## Nb3Au [Pm-3n]
r2SCAN+SOC results
unit cell volume (8 atoms): 141.6 Å³

## GaRbO2 [#64]
DFT (r2SCAN) results
unit cell volume (32 atoms): 559.0 Å³
volume per atom: 17.47 Å³